DFT results

## amorphous As47Ge13Se40
r2SCAN+rVV10 results
remark: a learned potential made the glass
density: 4.48 g/cm³

## (10-10)-oriented trigonal Cr1 Ni1 Sb2 surface (No. 164)
DFT-r2SCAN results
surface energy: 0.8 J/m2

## La4YBi5 (I4/m)
r2SCAN+rVV10 results
sunlight absorbed by an opaque piece: 60 %
daylight through a 10 nm film: 35 %
width of hyperbolic range: 0.00 eV
mean interband ε2 from 800 to 2500 nm: 11

## triclinic C6H13N15O5 (No. 2)
r2SCAN+rVV10 results
mean Bader basin volume (C): 5.1 Å³
mean Bader basin volume (H): 2.8 Å³
mean Bader basin volume (O): 16.3 Å³
mean Bader basin volume (N): 12.7 Å³

## tetragonal Br2 Ce1 Gd1 O2 (No. 99)
r2SCAN+rVV10 results
energy above hull: 12 meV/atom
cohesive energy: 6.09 eV/atom
density: 6.63 g/cm³

## tetragonal Ca1 Ir2 Sc1 Ti1 (No. 119)
DFT-r2SCAN results
absorption of a small sphere in water (400 to 700 nm): 14 μm²/μm³
absorption of a small sphere in water (700 to 1350 nm): 6.3 μm²/μm³

## orthorhombic Mn1 Nb5 Ru6 (No. 71)
DFT-r2SCAN results
log moment slope with log volume: 1.11
hydrostatic bulk modulus: 238 GPa

## NaLiHgTe2 (C2/m)
r2SCAN+rVV10 results
formation energy: -0.7 eV/atom

## monoclinic O9 P2 Sr2 Ti1 (No. 9)
DFT-r2SCAN results
elastic constant (C44): 62.9 GPa
elastic constant (C55): 76.8 GPa
elastic constant (C66): 38.6 GPa
elastic constant (C15): -19.3 GPa
elastic constant (C25): 3.6 GPa
elastic constant (C35): 6.9 GPa

## rhombohedral Cd1 Mg3 S4 (No. 166), on the lattice of Mg3ZnS4
DFT-PBEsol results
lowest optical phonon at the zone centre (negative if imaginary): 92.72 cm⁻¹
mean electronic relative permittivity: 6.271
long-wavelength refractive index (mean over directions): 2.504
birefringence (extraordinary less ordinary index): -0.005

## monoclinic Au2 O11 Se4 (No. 15), Au_i, in equilibrium with the phases into which the crystal would decompose
r2SCAN with HSE06 band edges results
remark: further charges may be stable
formation energy with Fermi level at valence band top (charge +3): -1.28 eV
formation energy with Fermi level at valence band top (charge +2): -0.86 eV

## rhombohedral Ga1 La1 Ni2 (No. 166), on the lattice of LaNi2Si
DFT-r2SCAN results
mean distance to the nearest neighbour: 2.530 Å
mean distance from the Ga site to its 6 nearest neighbours: 2.358 Å

## orthorhombic Ca2 Ga1 Pt2 (No. 71)
DFT-r2SCAN results
resistivity times mean free path along worst axis: 29.7 ×10⁻¹⁶ Ω m²

## orthorhombic Ag2 Al1 Ba2 (No. 71), on the lattice of Sr2Ag2Al
DFT-HSE06 results
remark: without LO-TO splitting
highest zone-center phonon frequency: 233 cm-1

## CsCl-type TmCd
DFT-r2SCAN results
shear modulus: 32.8 GPa
Young's modulus: 84.4 GPa
Poisson ratio: 0.29
density: 9.47 g/cm³
hydrostatic bulk modulus: 66.6 GPa
universal anisotropy index: 1.7

## tetragonal Ca2 Cd1 N2 (No. 139)
DFT-r2SCAN results
calculated band gap: 0.3 eV